First-principles data

Task: estimate the r²SCAN result for D022 NbAl3 [I4/mmm].
Answer: total magnetic moment per formula unit 0.00 μB

Task: estimate the r2SCAN+rVV10 result for Mn2CrI6 [C2/m].
Answer: magnetic moment per formula unit 0.00 μB

Q: What does r2SCAN+rVV10 give for U(BH4)4 [Cmcm]?
A: The total magnetic moment is 2.00 μB/formula unit.

Q: What does r2SCAN+U give for MnPd2F6 [P2]?
A: The net moment is 0.00 μB/formula unit.

Q: What does r2SCAN+rVV10 give for BaSrSn2S4 [Pc]?
A: The magnetic moment per formula unit is 0.00 μB.

Q: What does r2SCAN+rVV10 give for GeSi3Te4 [R3m]?
A: The net magnetic moment is 0.00 μB per formula unit.

Task: estimate the r²SCAN result for SrN [P-62m].
Answer: magnetic moment per formula unit 0.00 μB

Q: What does mBEEF give for BiMnSe3 [P21/m]?
A: The magnetic moment per formula unit is 3.64 μB.

Q: What does r²SCAN give for YZrP2 [P4/mmm]?
A: The net moment is 0.00 μB per formula unit.

Q: What does r²SCAN give for Ca3AgOsO6 [R-3c]?
A: The magnetic moment per formula unit is 0.00 μB.

Q: What does r2SCAN+D4 give for demicheleite-(I) (BiSI)?
A: The total spin moment is 0.00 μB per formula unit.

Q: What does r2SCAN+D4 give for rhombohedral Al4C3?
A: The magnetic moment is 0.00 μB per formula unit.